{"formula": "ZnH2", "sg": "P42/mnm", "case": "temperature: 300, bands: hse06, carriers: electrons, doping: 19", "xc": "perturbation theory (r2SCAN)", "electronic dielectric constant supplied to AMSET": 7.9}
{"formula": "germanium monosulfide", "sg": "#166", "case": "temperature: 300, bands: hse06, carriers: holes, doping: 19", "xc": "perturbation theory (r2SCAN)", "electronic dielectric constant supplied to AMSET": 12.3}
{"formula": "brownmillerite Sr2In2O5", "xc": "perturbation theory (r2SCAN)", "electronic dielectric constant supplied to AMSET": 3.9}
{"formula": "Cu9Sc5Se12", "sg": "P31m", "case": "temperature: 300, bands: hse06, carriers: electrons, doping: 19", "xc": "perturbation theory (r2SCAN)", "electronic dielectric constant supplied to AMSET": 11.5}
{"formula": "Mg2HgCdSe4", "sg": "I-42m", "xc": "perturbation theory (r2SCAN)", "electronic dielectric constant supplied to AMSET": 5.8}
{"formula": "sulvanite-type copper vanadium telluride", "case": "temperature: 900, bands: hse06, carriers: electrons, doping: 19", "xc": "perturbation theory (r2SCAN)", "electronic dielectric constant supplied to AMSET": 10.1}
{"formula": "defect chalcopyrite HgIn2Te4", "xc": "perturbation theory (r2SCAN)", "electronic dielectric constant supplied to AMSET": 9.7}